Calculated properties

* SrMg3(CO3)4 in R32: r2SCAN field gradient Vzz (Sr) -5.05 ×10²¹ V/m², field gradient's asymmetry (Sr) 0.00, quadrupole coupling size (Sr) 37.2 MHz, highest NQR line (Sr) 6.20 MHz, field gradient Vzz (Mg) 0.41 ×10²¹ V/m², field gradient's asymmetry (Mg) 0.18